DFT results

When disodium telluride (Na₂Te) (space group Fm3̄m, no. 225) is calculated with PET-OMAD-S (machine-learned potential), the conventional cell volume is 381.6 Å³ and the number of formula units Z is 4.

We ran r²SCAN on SrCrO4 (space group I41/a) and found that its conventional cell volume is 331.9 Å³, its number of formula units Z is 4 and its volume per atom is 13.83 Å³.

When CuTeI (space group P41) is calculated with r2SCAN+rVV10, the conventional cell volume (Z = 4) is 363.1 Å³.

When MgSbSe₃ (space group R3̄, no. 148) is calculated with PET-OMAD-S+D3(BJ) (machine-learned potential), the conventional cell volume (hexagonal axes) is 721.0 Å³ and the number of formula units Z is 6.

We ran r2SCAN+rVV10 on PdYBr₆ (space group P1̄, no. 2) and found that its conventional cell volume (8 atoms) is 227.0 Å³ and its volume per atom is 28.38 Å³.

We ran PET-OMAD-S (machine-learned potential) on Sn₂MoNb₅ (space group P4̄m2, no. 115) and found that its conventional cell volume (8 atoms) is 142.6 Å³.

When InNiAuMn (space group F4̄3m, no. 216) is calculated with MACE-MPA-0 (machine-learned potential), the conventional cell volume is 259.0 Å³ and the number of atoms in the cell is 16.

We ran rVV10 on Pb2Sn2S3Te (space group Amm2) and found that its conventional cell volume (16 atoms) is 451.0 Å³.

When Ca2Al3SnGe4 (space group Cm) is calculated with PBEsol, the conventional cell volume is 444.1 Å³, the number of atoms in the cell is 20 and the volume per atom is 22.20 Å³.

We ran r²SCAN on BeAc₂O₄ (space group P2₁/c, no. 14) and found that its conventional cell volume is 384.4 Å³ and its number of atoms in the cell is 28.

We ran r²SCAN on UBa₂Na₂O₂S₄ (space group P1̄, no. 2) and found that its conventional cell volume is 257.5 Å³ and its number of atoms in the cell is 11.

When NiPdSi (space group P6̄2m, no. 189) is calculated with PBEsol, the conventional cell volume is 110.8 Å³, the number of atoms in the cell is 9 and the volume per atom is 12.31 Å³.